DFT results

rev-vdW-DF2 predicts that orthorhombic CuO2F [C2221] has a cell volume V (Z = 4) of 171.9 Å³.

r2SCAN predicts that NaCl-type indium monoselenide has a unit cell volume (8 atoms) of 201.4 Å³.

HSE06 gives hexagonal titanium copper silicide Ti3Cu4Si2 [P-62m] a volume of the conventional unit cell of 122.4 Å³ and a number of formula units Z of 1.

PBEsol gives monoclinic Cd3SSeTe [Cm] a conventional cell volume of 344.9 Å³ and a number of atoms in the cell of 12.

PBEsol predicts that orthorhombic intermetallic ScWRu [Imma] has a unit cell volume (12 atoms) of 203.0 Å³ and a volume per atom of 16.91 Å³.

CHGNet 0.3.0 (machine-learned potential) predicts that cubic intermetallic ZnRh2In [Fm-3m] has a cell volume V (Z = 4) of 247.3 Å³.

PET-OMAD-S (machine-learned potential) predicts that monoclinic cadmium mercury zinc selenide CdHg3Zn2Se6 [Cm] has a volume of the unit cell of 635.2 Å³ and a number of formula units Z of 2.

PET-OMat-S (machine-learned potential) gives Ni4Al3 [I4/mmm] a volume of the unit cell of 170.2 Å³, a number of atoms in the cell of 14 and a volume per atom of 12.16 Å³.

r²SCAN+U gives orthorhombic cesium potassium uranium oxide Cs2KU2O7 [Cmcm] a cell volume V (48 atoms) of 897.1 Å³.

PBEsol gives monoclinic indium gallium aluminum oxide InGa2AlO6 [Cm] a cell volume of 219.5 Å³, a number of formula units Z of 2 and a volume per atom of 10.98 Å³.

PET-MAD-S 1.6 (machine-learned potential) gives w-boron nitride [P63mc] a unit-cell volume (4 atoms) of 23.56 Å³ and a volume per atom of 5.890 Å³.

SevenNet-0 (machine-learned potential) predicts that orthorhombic tungsten niobium chromium nitride WNbCrN3 [Imm2] has a unit-cell volume (12 atoms) of 123.4 Å³.

PBEsol gives rhombohedral AlAsTe2 [R3m] a volume of the conventional unit cell (hexagonal axes) of 302.5 Å³ and a number of formula units Z of 3.

r²SCAN+rVV10 gives ZnBe3Te4 [I-42m] a volume of the unit cell of 379.7 Å³, a number of formula units Z of 2 and a volume per atom of 23.73 Å³.

PBEsol predicts that zinc-blende AlAs [F-43m] (remark: doubtful) has a volume of the conventional unit cell (8 atoms) of 183.4 Å³.

PBEsol predicts that rhombohedral barium sulphide (BaS) [R3m] has a volume of the conventional unit cell (hexagonal axes, Z = 6) of 378.2 Å³.